DFT results

Within r²SCAN+rVV10, Pb4MnSn11Te16 (space group Cm, monoclinic) is found to have a magnetic moment per formula unit of 0.00 μB.

Na3PrN (space group P4/nmm, tetragonal) was studied in r2SCAN (remark: 4f moments left out), where its magnetic moment per formula unit equals 0.00 μB.

Within r²SCAN+U, AlVBO4 (space group Cmcm, orthorhombic) is found to have a magnetic moment per formula unit of 0.00 μB.

Within PBEsol, ScIr2Pb (space group Fm-3m, cubic) (remark: another spin order may be lower) is found to have a magnetic moment per formula unit of 0.71 μB.

inverse Heusler Mn2CoSb was studied in SCAN+rVV10 (remark: other calculations of this phase find no net moment), where its magnetic moment per formula unit equals 4.00 μB.

Within r2SCAN, Ti4AgC3 (space group P63/mmc, hexagonal) (remark: the magnetic order is undecided) is found to have a magnetic moment per formula unit of 0.25 μB.

Within r2SCAN, Nb5FeRu10B4 (space group P4/m, tetragonal) is found to have a magnetic moment per formula unit of 0.00 μB.

CuTi2S4 (space group Pm, monoclinic) was studied in r2SCAN (remark: the magnetic order is undecided), where its magnetic moment per formula unit equals 0.95 μB.

Tl2InCrF6 (space group Fm-3m, cubic) was studied in r2SCAN, where its magnetic moment per formula unit equals 0.00 μB.

Within HISS, Ba2FeO3 (space group Immm, orthorhombic) (remark: doubtful: it relaxed to a cell whose proportions differ from the given one's by over 8%; other calculations of this phase find no net moment) is found to have a magnetic moment per formula unit of 4.00 μB.

Ba2LaMn4O8 (space group Cmmm, orthorhombic) was studied in r2SCAN (remark: another spin order may be lower), where its magnetic moment per formula unit equals 18.24 μB.

Ag2CuO4 (space group P21/c, monoclinic) was studied in r²SCAN+U, where its magnetic moment per formula unit equals 0.00 μB.

titanium(III) oxyfluoride (space group P21/m, monoclinic) was studied in r²SCAN+rVV10, where its magnetic moment per formula unit equals 0.00 μB.

nickel orthotellurate (space group R3, rhombohedral) was studied in r2SCAN (remark: not the ground state), where its magnetic moment per formula unit equals 6.0 μB.

iron(III) fluoride (space group Pm-3m, cubic) was studied in r2SCAN (remark: other calculations of this phase find no net moment), where its magnetic moment per formula unit equals 5.0 μB.

Within PBE+U, CuNiWO4 (space group Cmcm) is found to have a magnetic moment per formula unit of 0.00 μB.

Cs2NiO4 (space group Pnma, orthorhombic) was studied in r2SCAN, where its magnetic moment per formula unit equals 0.00 μB.

LiAuO2 (space group C2/m, monoclinic) was studied in PBE, where its magnetic moment per formula unit equals 0.00 μB.

Within r²SCAN+rVV10, KBa4Cl10 (space group C2/m, monoclinic) is found to have a magnetic moment per formula unit of 1.00 μB.

BaNdO(BO3) (space group Pm, monoclinic) was studied in r2SCAN (remark: 4f moments left out), where its magnetic moment per formula unit equals 0.00 μB.

Within r²SCAN+rVV10, Na3PO4 (space group I-42m) is found to have a magnetic moment per formula unit of 0.00 μB.

Within HSE06+D3, arsenic trioxide (space group P21, monoclinic) is found to have a magnetic moment per formula unit of 0.00 μB.

Fe6Pd12Zn (space group R-3, rhombohedral) was studied in r2SCAN, where its magnetic moment per formula unit equals 22.98 μB.

Cu6PtO8 (space group Immm, orthorhombic) was studied in r2SCAN, where its magnetic moment per formula unit equals 2.00 μB.

Within r2SCAN, Zr6CoIn2 (space group P-62m, hexagonal) is found to have a magnetic moment per formula unit of 1.62 μB.

In2Ge (space group P21/m) was studied in PBEsol, where its magnetic moment per formula unit equals 0.00 μB.

Within PBEsol, CoNi3Au2Cu2N2 (space group Fmmm, orthorhombic) (remark: another spin order may be lower) is found to have a magnetic moment per formula unit of 1.41 μB.

Within r2SCAN, NiMnFeS4 (space group Imma, orthorhombic) is found to have a magnetic moment per formula unit of 1.00 μB.

Within HISS, Fe2PtPd (space group P4/mmm, tetragonal) (remark: doubtful: it relaxed to a cell whose proportions differ from the given one's by over 8%) is found to have a magnetic moment per formula unit of 7.52 μB.

Ti3MoRh (space group Cmcm) was studied in r2SCAN (remark: the magnetic order is undecided), where its magnetic moment per formula unit equals 0.00 μB.

Within r2SCAN, half-Heusler LuNiBi (space group F-43m) is found to have a magnetic moment per formula unit of 0.00 μB.

Within r²SCAN+SOC, CoMn (space group Pm-3m, cubic) is found to have a magnetic moment per formula unit of 4.07 μB.